Calculated properties

CuBa2AsO (P21/m) was studied in r2SCAN+rVV10, where its mean on site force constant (Ba) equals 76 N/m, its mean on site force constant (Cu) equals 85 N/m, its mean on site force constant (As) equals 95 N/m and its mean on site force constant (O) equals 74 N/m. Within r2SCAN+rVV10, a (01-18) slab of SnHgAgBa4Sb (R3m) (remark: may be polar) is found to have a surface energy of 0.63 J/m2. C10H12N4O5S (P1) was studied in r2SCAN+rVV10, where its electron effective mass equals 13.00 m_e. Sc4CP (C2/c) was studied in DFT (r2SCAN), where its field gradient Vzz (C) equals -0.25 ×10²¹ V/m², its field gradient's asymmetry (C) equals 0.85, its field gradient Vzz (P) equals -2.34 ×10²¹ V/m² and its field gradient's asymmetry (P) equals 0.18. AuPdF5 (P-1) was studied in GW (G0W0 from r2SCAN), where its calculated least direct gap equals 1.77 eV, its quasiparticle weight at valence top equals 0.63 and its quasiparticle weight at conduction bottom equals 0.65. C vacancy in CaC2O4 (Pmna) (site 4h at 0 0.43 0.93, in the growth that favours it most) was studied in r2SCAN with HSE06 band edges, where its formation energy with Fermi level in mid gap equals 3.23 eV. Ni on Ga's site in AgGa2AsSe2 (I-4m2) was studied in r2SCAN+rVV10 with HSE06 band edges, where its unpaired electrons (charge 0) equals 1 and its unpaired electrons (charge -1) equals 2. Within hybrid DFT (HSE06), the Y_Hf-Zr_Hf associate in ferroelectric orthorhombic HfO2 is found to have a binding energy (positive if they attract) (Fermi level at mid-gap) of 0.01 eV, a binding energy (positive if they attract) (Fermi level at the conduction band's bottom) of -0.40 eV and a binding energy (positive if they attract) (between neutral defects) of 0.00 eV. Within r2SCAN+U, VNiO3 (P-1) is found to have a mean phonon frequency (Ni) of 221 cm-1, a mean phonon frequency (V) of 315 cm-1 and a mean phonon frequency (O) of 457 cm-1. Within DFT (r2SCAN), InNi4Y4 (C2/m) is found to have a bulk modulus of 84 GPa. Within DFT (r2SCAN), AlIrSr (P4/nmm) is found to have a resistivity times mean free path along worst axis of 65.7 ×10⁻¹⁶ Ω m². Within DFT (r2SCAN), AlRh4 (I4/m) is found to have a plasma frequency of 3.78 eV, a rms Fermi velocity of 2.59 ×10⁵ m/s, a resistivity times mean free path of 9.72 ×10⁻¹⁶ Ω m², a lowest plasma frequency of 3.56 eV, a highest plasma frequency of 4.20 eV and a resistivity times mean free path along best axis of 8.35 ×10⁻¹⁶ Ω m².